Formula; Space group; Theory; Remark; Result
orthorhombic LaPd2Zn2; Fmmm; MACE-MPA-0 (machine-learned potential); -; "conventional cell volume (Z = 4) 397.8 Å³; volume per atom 19.89 Å³"
monoclinic NiIr3Ge4; Pm; DFT (r2SCAN); -; volume of the unit cell (8 atoms) 120.9 Å³
Fe4Ge3; P-3m1; DFT (r2SCAN); -; conventional cell volume (Z = 6) 588.0 Å³
CsBiF6; Fm-3m; PBE0; -; "unit-cell volume 1001 Å³; number of formula units Z 4"
Ca8RuIn2; C2/m; DFT (r2SCAN); -; unit cell volume (22 atoms) 686.2 Å³
AuGa2; Fm-3m; revTPSS; -; unit cell volume (12 atoms) 224.5 Å³
orthorhombic In2AlGaNSb3; Pmm2; DFT-LDA; -; conventional cell volume (Z = 1) 202.8 Å³
Cr2Pt4Si; I4/mmm; DFT (r2SCAN); -; "cell volume V 418.9 Å³; number of atoms in the cell 28"
Sr2Ti2Bi2OF2; I4/mmm; DFT (r2SCAN); -; unit-cell volume (18 atoms) 365.4 Å³
trigonal Si3C; P-3m1; DFT (PBEsol); -; "unit-cell volume 115.9 Å³; number of atoms in the cell 8; volume per atom 14.48 Å³"
tetragonal Ti2Nb3N5; I4/mmm; DFT (PBEsol); -; "conventional cell volume 201.1 Å³; number of atoms in the cell 20"
monoclinic Li2AlRhS4; C2/c; DFT (r2SCAN); -; cell volume (32 atoms) 505.3 Å³
Mg2ZnO3; P-3m1; PBE+D3(BJ); -; "volume of the unit cell 57.41 Å³; number of formula units Z 1; volume per atom 9.568 Å³"
tetragonal Pd5Ag2Cu; I4/mmm; DFT (r2SCAN); -; "unit cell volume 241.2 Å³; number of formula units Z 2; volume per atom 15.07 Å³"
orthorhombic YCu3Al2; Cmmm; DFT (r2SCAN); -; volume of the unit cell (Z = 2) 187.9 Å³
α-germanium telluride; R3m; PBE+D3; D3 may have made this false; "unit cell volume (hexagonal axes) 170.4 Å³; number of atoms in the cell 6"
monoclinic BaAu3GaS4; Pc; DFT (r2SCAN); -; "volume of the conventional unit cell 457.6 Å³; number of formula units Z 2; volume per atom 25.42 Å³"
cubic Cs2SrTiCl6; Fm-3m; r2SCAN+U+rVV10; -; "conventional cell volume 1228 Å³; number of atoms in the cell 40; volume per atom 30.70 Å³"
B2 NbRu; Pm-3m; SCAN; -; "unit cell volume 31.30 Å³; number of formula units Z 1"
Tl2CdO4; Fd-3m; DFT (r2SCAN); -; conventional cell volume (56 atoms) 852.9 Å³
tetragonal Mn2CoZn; P42/mnm; DFT (r2SCAN); -; cell volume (16 atoms) 206.9 Å³
hexagonal KCaGa2Sn2; P63/mmc; DFT (r2SCAN); -; "unit-cell volume 347.5 Å³; number of formula units Z 2; volume per atom 28.96 Å³"
trigonal Na7HgIn9Se18; P312; r2SCAN+rVV10; -; "cell volume (35 atoms) 841.4 Å³; volume per atom 24.04 Å³"
tetragonal TaNb5Ru2; I4/mmm; PET-OMAD-S (machine-learned potential); -; "unit-cell volume 263.4 Å³; number of formula units Z 2; volume per atom 16.46 Å³"